Simulation summary

When Sn3CdO4 (C2/m) is calculated with rev-vdW-DF2, the volume of the unit cell is 552.5 Å³ and the number of atoms in the cell is 32. We ran GGA-PBEsol on Ba4Zn2BiSb3 (Cm) and found that its unit cell volume is 709.7 Å³ and its number of formula units Z is 2. We ran r2SCAN+rVV10 on RhPdB (Pmmn) and found that its volume of the unit cell (6 atoms) is 73.50 Å³. We ran r²SCAN on Ba3O2Se (P-3m1) and found that its cell volume V (6 atoms) is 153.4 Å³. When Li2MnSnSe4 (Pc) is calculated with r²SCAN, the conventional cell volume is 410.4 Å³, the number of atoms in the cell is 16 and the volume per atom is 25.65 Å³. We ran HSE06+D3 on Cd2SiO4 (Fddd) and found that its volume of the conventional unit cell is 686.6 Å³ and its number of atoms in the cell is 56. We ran LAK on SbBi3 (Im-3m) and found that its unit-cell volume (Z = 2) is 290.3 Å³. When Ho2PSe (Pmmn) is calculated with r²SCAN, the volume of the unit cell is 182.8 Å³, the number of atoms in the cell is 8 and the volume per atom is 22.85 Å³. We ran r²SCAN on ordered TaAs0.5P0.5 (P-6m2) and found that its cell volume V is 66.31 Å³, its number of atoms in the cell is 4 and its volume per atom is 16.58 Å³. We ran r2SCAN+rVV10 on NaCSO3F3 (R-3) and found that its cell volume (hexagonal axes, 54 atoms) is 729.0 Å³. We ran GGA-PBEsol on CaZnSn4 (Immm) and found that its unit cell volume (Z = 2) is 303.3 Å³. When Li4Ni3Ti3Sb2O16 (Cm) is calculated with r2SCAN+U, the volume of the conventional unit cell is 582.4 Å³, the number of formula units Z is 2 and the volume per atom is 10.40 Å³. When CuNi2AuSn2 (P-3m1) is calculated with PET-OMat-S (machine-learned potential), the cell volume (6 atoms) is 93.99 Å³. When SOCl2 (P21/m) is calculated with r2SCAN+D3(BJ), the cell volume (8 atoms) is 194.4 Å³. When K2AuSb (Cmcm) is calculated with GGA-PBEsol, the unit-cell volume is 524.2 Å³ and the number of formula units Z is 4. We ran r²SCAN on KB2H7 (Imm2) and found that its cell volume is 236.8 Å³, its number of atoms in the cell is 20 and its volume per atom is 11.84 Å³. When MgCr2O4 (I41/amd) is calculated with r²SCAN, the conventional cell volume is 289.9 Å³ and the number of formula units Z is 4. When IrAuZn2Ge2 (R3m) is calculated with GGA-PBEsol, the unit cell volume (hexagonal axes) is 316.9 Å³ and the number of formula units Z is 3. When Sr2HfZrO6 (Fm-3m) is calculated with GGA-PBE, the unit cell volume is 576.2 Å³ and the number of formula units Z is 4. We ran vdW-DF-cx on BiAs (R3m) and found that its unit-cell volume (hexagonal axes) is 164.2 Å³ and its number of formula units Z is 3. When V3Mo3Fe (P21/m) is calculated with r²SCAN, the unit-cell volume (Z = 2) is 196.8 Å³. We ran MACE-MPA-0 (machine-learned potential) on Co7GeSi (P3m1) and found that its conventional cell volume (9 atoms) is 100.2 Å³. When Lu2Co3Si (P63/mmc) is calculated with r²SCAN, the unit cell volume is 178.7 Å³, the number of atoms in the cell is 12 and the volume per atom is 14.89 Å³. When Nb2ReRuAu2 (Pmma) is calculated with r²SCAN, the cell volume is 198.5 Å³ and the number of formula units Z is 2.